DFT results

* Ag2CdSiTe3Se in P1: r2SCAN+rVV10 net magnetic moment 0.00 μB per formula unit
* monoclinic W3MnIr4 in #10: r²SCAN magnetic moment per formula unit 0.00 μB
* MnVO4 in Cmmm: DFT-LDA total magnetic moment per formula unit 2.72 μB
* orthorhombic BaSr3TiCoO8 in #38: r²SCAN (remark: another spin order may be lower) total spin moment 1.00 μB/formula unit
* tetragonal Fe8NiPd3 in #123: r²SCAN total spin moment 25.39 μB/formula unit
* tetragonal NdRu2P2 in #139: r²SCAN (remark: 4f moments left out) net magnetic moment 0.00 μB per formula unit
* rhombohedral RbY21Ni14Si14Cl14 in #148: r2SCAN+rVV10 total magnetization per formula unit 0.00 Bohr magnetons
* tetragonal MoCuBeB2 in #119: r²SCAN total magnetic moment per formula unit 0.00 μB
* monoclinic NaNiTi2F11 in #12: PBE+U (remark: another spin order may be lower) magnetic moment 2.00 μB/formula unit
* orthorhombic MgNiIr in #74: GGA-PBEsol magnetic moment 0.00 μB per formula unit
* orthorhombic Fe3CoNi2Zn2N2 in #69: r2SCAN+rVV10 (remark: another spin order may be lower) net magnetic moment 9.03 μB/formula unit
* rhombohedral Zr3Pt4 in #148: r²SCAN net moment 0.00 μB/formula unit
* monoclinic CuCl2 in #15: r2SCAN+D4 net magnetic moment 0.00 μB/formula unit
* rhombohedral VSe2 in #160: r2SCAN+D3(BJ) (remark: other calculations of this phase find no net moment) total magnetization per formula unit 0.99 Bohr magnetons
* tetragonal LiAgIn2Te4 in #82: HSE06+D3 total magnetic moment 0.00 μB per formula unit
* tetragonal Ba2MnCrO6 in #123: r²SCAN (remark: not the ground state) total magnetic moment per formula unit 5.0 μB
* La3Pd4Ge4 in Immm: GGA-PBEsol net magnetic moment 0.00 μB per formula unit
* ZnIn2SiP4 in Pc: r2SCAN+rVV10 net moment 0.00 μB/formula unit
* orthorhombic TbFeO3 in #62: r2SCAN+U (remark: in its own antiferromagnetic order; 4f moments left out) magnetic moment per formula unit 0.00 μB
* rhombohedral Na3Ag3NiF8 in #166: r2SCAN+U net magnetic moment 2.00 μB per formula unit
* RuBiO3 in R-3: optB88-vdW (remark: another spin order may be lower) net magnetic moment 1.0 μB per formula unit
* orthorhombic Ni4PtO6 in #70: r2SCAN+U net moment 0.00 μB/formula unit
* tetragonal CdSb2 in #98: r2SCAN+rVV10 total magnetization per formula unit 0.00 Bohr magnetons
* trigonal PbPa2O6 in #162: r2SCANh magnetic moment 0.00 μB/formula unit